DFT results

Q: What does DFT-PBEsol give for tetragonal TaWGeSi3 (P4mm, no. 99) (-1.6% equibiaxial strain in (100))?
A: The cell volume per atom is 14.0 Å3/atom.

Q: What does DFT (r2SCAN) give for tetragonal TaTi2Ru3 (P4/mmm, no. 123)?
A: The cell volume per atom is 14.8 Å3/atom.

Task: estimate the G0W0+BSE result for tetragonal Ca2MoO5 (I4mm, no. 107).
Answer: electron–hole binding energy of the lowest direct excitonic state 2.669 eV, lowest bright exciton energy 2.961 eV and n at 589 nm including e–h interaction 1.776

Q: What does DFT (r2SCAN) give for rhombohedral Mg2AlSbO6 (R3, no. 146)?
A: The powder SHG coefficient is 1.04 pm/V, the max. d_SHG (all polarizations parallel) is 1.58 pm/V and the Miller's rule coefficient Δ is 0.077 pm/V.

Task: estimate the DFT-PBEsol result for trigonal AgSnGaF6 (P3, no. 143) (+1.5% equibiaxial strain in (0001)).
Answer: cell volume per atom 14.2 Å3/atom

Task: estimate the r2SCAN+U and HSE06 result for holmium ferrite perovskite.
Answer: low-frequency dielectric constant 23.5

Task: estimate the DD-RSH-CAM result for H_i in monoclinic Cd3Te2Se (Cc, no. 9).
Answer: ε(+1/-1) − Ev 1.56 eV and Ec − ε(+1/-1) 0.31 eV

Q: What does r2SCAN+rVV10 give for a tetragonal SnO2(110)/scheelite-type HfGeO4(112) junction, lattice match 2?
A: The interfacial work of separation is 1.97 J m-2, the minimum interfacial distance is 1.95 angstrom and the interfacial dipole energy is 0.904 eV.

Q: What does r2SCAN + SOC give for monoclinic In2AlAsSe3 (Cm, no. 8) (remark: The undoped crystal's own electrons and holes change the coefficient by 10 μV/K or more up to 10¹⁸ per cm³ at 900 K, and the second set's often at heavier doping and lower temperature too. Those values hang on the gap, and on giving electrons and holes the same relaxation time. r2SCAN usually makes a gap too narrow. HSE06 gives these bands a gap of 1.36 eV)?
A: The ratio of electrical conductivity to relaxation time at 600 K without doping is 0.00084 ×10¹⁸ per Ω m s and the ratio of electrical conductivity to relaxation time at 900 K without doping is 0.027 ×10¹⁸ per Ω m s.

Task: estimate the DFT (r2SCAN) result for orthorhombic Ba5Au2Ge2 (Cmce, no. 64).
Answer: cell volume per atom 35.7 Å3/atom

Q: What does DFT (r2SCAN) give for the Si_Zr-Ta_Zr associate in monoclinic zirconium(IV) oxide?
A: The metastable ε(+1/0) − Ev is 3.99 eV and the metastable ε(0/-1) − Ev is 4.00 eV.

Task: estimate the r2SCAN+rVV10 result for monoclinic MoO(P2O7) (C2/m, no. 12).
Answer: average phonon frequency of the Mo atoms 284 1/cm, average phonon frequency of the P atoms 632 1/cm and average phonon frequency of the O atoms 516 1/cm